Computed values

* BNH2F2 [Cmc21]: r²SCAN+rVV10 electron density of states mass 0.61 m_e, effective density of conduction states at 300 K 1.2e+19 per cm³, distance to the next conduction band 2.58 eV, hole mass 1.9 m_e, hole density of states mass 3.9 m_e, effective density of valence states at 300 K 1.9e+20 per cm³